Computed values

Compound  Space group  Case  Method  Remark  Result
RhSbS$_{3}$  Pnma, orthorhombic  Rh self-interstitial, in the growth that favours it most  r2SCAN with HSE06 band edges  further charges may be stable  formation energy E$_{f}$ of the defect with charge +3 for a Fermi level at the top of the valence band 0.33 eV; formation energy E$_{f}$ of the defect with charge +2 for a Fermi level at the top of the valence band 0.75 eV; formation energy E$_{f}$ of the defect with charge +1 for a Fermi level at the top of the valence band 1.40 eV; formation energy E$_{f}$ of the defect with charge 0 for a Fermi level at the top of the valence band 1.93 eV; formation energy E$_{f}$ of the defect with charge -1 for a Fermi level at the top of the valence band 2.61 eV
AgAlTeSe  I2$_{1}$2$_{1}$2$_{1}$, orthorhombic  substitutional F impurity at the Se site, in the growth that favours it most  r2SCAN+rVV10 with HSE06 band edges  -  formation energy E$_{f}$ of the defect with charge +1 for a Fermi level at the top of the valence band 0.77 eV; formation energy E$_{f}$ of the defect with charge 0 for a Fermi level at the top of the valence band 2.51 eV; formation energy E$_{f}$ of the defect with charge -1 for a Fermi level at the top of the valence band 3.37 eV
gallium(II) selenide  C2/m, monoclinic  substitutional O impurity at the Se site, site 4i at 0.34 0 0.32, in the growth that favours it most  r2SCAN+rVV10 with HSE06 band edges  -  formation energy E$_{f}$ of the defect with charge 0 for a Fermi level at the top of the valence band 0.93 eV; formation energy E$_{f}$ of the defect with charge -1 for a Fermi level at the top of the valence band 3.60 eV; formation energy E$_{f}$ of the defect with charge -2 for a Fermi level at the top of the valence band 5.20 eV
AuAsOS  P2$_{1}$, monoclinic  antisite S on the As sublattice, site 2a at 0.03 0.75 0.59, in the growth that favours it most  r2SCAN with HSE06 band edges  -  formation energy E$_{f}$ of the defect with charge +1 for a Fermi level at the top of the valence band 0.48 eV; formation energy E$_{f}$ of the defect with charge 0 for a Fermi level at the top of the valence band 1.91 eV; formation energy E$_{f}$ of the defect with charge -1 for a Fermi level at the top of the valence band 3.72 eV
rutile SnO2  P42/mnm  Sn vacancy, in the growth that favours it most  r2SCAN with HSE06 band edges  -  formation energy E$_{f}$ of the defect with charge -4 for a Fermi level at the top of the valence band 17.76 eV
MgCdTe2  R3m  Al on Mg's site, in the growth that favours it most  r2SCAN+rVV10 with HSE06 band edges  -  formation energy E$_{f}$ of the defect with charge +1 for a Fermi level at the top of the valence band -1.06 eV; formation energy E$_{f}$ of the defect with charge 0 for a Fermi level at the top of the valence band 1.13 eV; formation energy E$_{f}$ of the defect with charge -1 for a Fermi level at the top of the valence band 3.60 eV
two-layer pseudowollastonite (calcium metasilicate)  -  substitutional C impurity at the O site, site 8f at 0.11 0.31 0.75, in the growth that favours it most  r2SCAN with HSE06 band edges  further charges may be stable  formation energy E$_{f}$ of the defect with charge -2 for a Fermi level at the top of the valence band 12.49 eV
intermetallic SrCaSn  Pnma, orthorhombic  substitutional Ce impurity at the Ca site, in the growth that favours it most  r2SCAN with HSE06 band edges  further charges may be stable  formation energy E$_{f}$ of the defect with charge +2 for a Fermi level at the top of the valence band 0.21 eV; formation energy E$_{f}$ of the defect with charge +1 for a Fermi level at the top of the valence band -0.27 eV